r2SCAN predicts that BAs, doped with 10^18.78 cm⁻³ Be, grown at 900 °C with anion share 0.4 (remark: in holes, at the solubility limit) has a log10 of the doping limit per cm³ of 19.52. r2SCAN gives GaP, doped with 10^19.3 cm⁻³ Be, grown at 1000 °C with anion share 0.35 and 10^−1 bar of hydrogen, annealed at 475 °C (remark: in holes, at the solubility limit) a log10 of the doping limit per cm³ of 20.22.